Calculated properties

r2SCAN gives Al₃P₂As [P4̄m2] (external pressure of 4 GPa) an a-axis length of 3.864 Å, a unit-cell parameter c of 16.36 Å, a density of 2.961 g/cm³, an average nearest-neighbor distance of 2.360 Å, a shortest Al–X distance (X in the first shell) of 2.346 Å and a longest Al–X distance (X = first-shell neighbor) of 2.403 Å.

r2SCAN predicts that Ba₃WO₆ (barium tungsten oxide) [Fm3̄m] has a computed aV (lowest direct gap) of -2.18 eV and a B of 106 GPa.

LDA predicts that hexagonal VSi₂ has an average DOS within approximately ±0.2 eV of the Fermi level of 0.585 states/eV per atom.

r2SCAN predicts that intermetallic Fe₂Ni₆Rh [C2/m] has a Fe 3d partial density of states at the Fermi level per eV per Fe atom of 0.44, a Ni 3d partial density of states at the Fermi level per eV per Ni atom of 0.67 and a Rh 4d partial density of states at the Fermi level per eV per Rh atom of 0.57.

r2SCAN predicts that the antimony–fluorine complex (Sb(Sn)–F(O)) in rutile SnO₂ (remark: at or just beyond a band edge in HSE06) has a trap level Et − Ev (2+/0) of 2.01 eV.

r²SCAN with spin–orbit coupling gives hexagonal Rb₃Sb [P6₃/mmc] (remark: The undoped crystal's own electrons and holes change the coefficient by 10 μV/K or more up to 10¹⁹ per cm³ at 600 K and up to 10²⁰ at 900 K, and the second set's often at heavier doping and lower temperature too. Those values, of which some even have their sign reversed, hang on the gap, and on giving electrons and holes the same relaxation time. r2SCAN usually makes a gap too narrow. HSE06 gives these bands a gap of 0.59 eV) a ratio of a-axis electrical conductivity to relaxation time at room temperature without doping of 0.00091 ×10¹⁸ per Ω m s, a ratio of a-axis electrical conductivity to relaxation time at 600 K without doping of 0.17 ×10¹⁸ per Ω m s, a ratio of a-axis electrical conductivity to relaxation time at 900 K without doping of 1.1 ×10¹⁸ per Ω m s, a ratio of c-axis electrical conductivity to relaxation time at room temperature without doping of 0.0012 ×10¹⁸ per Ω m s, a ratio of c-axis electrical conductivity to relaxation time at 600 K without doping of 0.23 ×10¹⁸ per Ω m s and a ratio of c-axis electrical conductivity to relaxation time at 900 K without doping of 1.4 ×10¹⁸ per Ω m s.

HSE06 predicts that the (101) surface of Mn₂Ba₂OSe₂F₂ [I4/mmm] (outermost layer MnO, subsurface Ba, from the bulk band edges) has a VBM depth below vacuum of 3.65 eV.

r²SCAN+rVV10 gives Na₂Y₂UTe₆ (sodium yttrium uranium telluride) [C2/m] a cell volume per atom of 33.6 Å^3/atom.